Calculated properties

- Ga₂In₃N₄As (Imm2, No. 44): LDA cell volume V (20 atoms) 309.9 Å³
- scandium orthotantalate (C2/c, No. 15): PET-OMat-S+D3(BJ) (machine-learned potential) cell volume V 266.2 Å³, number of atoms in the cell 24